Computed values

Q: What does Boltzmann equation in the hybrid HSE06 give for GdCuO₂ in #62 (remark: without scattering by spins)?
A: The HSE06 Boltzmann-transport lattice thermal conductivity anisotropy (highest/lowest direction) at 300 K is 1.93, the smallest principal value of the lattice thermal conductivity tensor at 300 K (HSE06) is 5.30 W/m·K and the average lattice thermal conductivity at 300 K from the Boltzmann transport equation (HSE06) is 7.39 W/m·K.